Computed values

r2SCAN run on Li2CuSiO4 (C2/c) finished: total spin moment = 0.00 μB per formula unit
r2SCAN+rVV10 run on calcium carbide Ca2C (P42/mnm) finished: total magnetic moment = 0.00 μB per formula unit
r2SCAN+U run on Ni3O4 (Cmmm) finished: net moment per formula unit = 0.00 μB
r2SCAN run on LaCd2 intermetallic (P6/mmm) (remark: the magnetic order is undecided) finished: total spin moment per formula unit = 0.00 μB
r2SCAN+U run on CaMn(CO3)2 (R-3) finished: magnetic moment = 0.00 μB/formula unit
HSE06 run on radium vanadium fluoride RaVF6 (R-3m) finished: magnetic moment = 1.00 μB per formula unit
r2SCAN+rVV10 run on BaCaSi (P4/nmm) finished: magnetic moment per formula unit = 0.00 μB
r2SCAN run on Mn6InO8 (R-3m) (remark: another spin order may be lower) finished: magnetic moment = 26.4 μB per formula unit
r2SCANh run on In15Mo8SbO48 (Cmm2) (remark: the magnetic order is undecided) finished: magnetic moment = 2.00 μB/formula unit
r2SCAN+rVV10 run on Pt4Cd3In (I4/mmm) finished: net magnetic moment = 0.00 μB/formula unit
LDA run on Ba2NiIr (Amm2) finished: total spin moment = 0.00 μB per formula unit
HSE06 run on sodium tin fluoride Na2SnF6 (P42/mnm) finished: net magnetic moment per f.u. = 0.00 Bohr magnetons
r2SCAN run on YMgCo2Ni2 intermetallic (Imm2) finished: magnetic moment per formula unit = 3.39 μB
r2SCAN run on barium copper nitride BaCuN (C2/c) finished: total magnetic moment = 0.00 μB per formula unit
r2SCAN run on VCoAl intermetallic (Cmcm) finished: total magnetic moment = 0.00 μB/formula unit
r2SCAN run on VPd15Bi4 (P4/mmm) finished: total spin moment per formula unit = 2.47 μB
optB88-vdW run on Mn2ZrWO8 (Cmmm) (remark: not the ground state) finished: total spin moment per formula unit = 8.00 μB
r2SCAN run on hafnium tantalum aluminum carbide Hf2Ta2AlC3 (P63/mmc) finished: total magnetization = 0.00 μB per formula unit
rev-vdW-DF2 run on lithium lead zinc chloride Li2PbZn3Cl12 (P21/c) finished: net magnetic moment per f.u. = 0.00 Bohr magnetons
PBE+U run on niobium ruthenium oxide NbRuO4 (Cmmm) finished: magnetic moment = 0.98 μB/formula unit
r2SCAN run on Nb2HgZn2Al2Si2 (Cmcm) finished: net magnetic moment per f.u. = 0.00 Bohr magnetons
PBEsol run on Mn2Ni12InGa intermetallic (I4/mmm) (remark: another spin order may be lower) finished: magnetic moment = 9.77 μB/formula unit
r2SCAN run on Rh5Sn3 intermetallic (Pbam) finished: total magnetic moment per formula unit = 0.00 μB
r2SCAN run on FeMn2Te4 (C2/m) (remark: another spin order may be lower) finished: magnetic moment = 9.94 μB/formula unit
r2SCAN run on PtGeSi (F-43m) finished: magnetic moment per formula unit = 0.00 μB
r2SCAN run on CoNi intermetallic (P4/nmm) finished: total spin moment per formula unit = 2.55 μB
B3LYP run on Sr15Sn(CN2)16 (R3m) finished: total spin moment = 0.00 μB/formula unit
r2SCAN+SOC run on MnInSn (I4mm) (remark: another spin order may be lower) finished: total spin moment = 3.79 μB/formula unit
r2SCAN run on SrAg5Bi3 intermetallic (P6mm) finished: magnetic moment = 0.00 μB per formula unit
r2SCAN run on Ba3Mn2S7 (I4/mmm) finished: net moment = 6.18 μB/formula unit
r2SCAN run on TiMnIrPt (Pmmm) (remark: another spin order may be lower) finished: magnetic moment per formula unit = 3.85 μB
r2SCAN+rVV10 run on sodium tin fluoride Na3SnF7 (Imma) finished: total spin moment = 0.00 μB per formula unit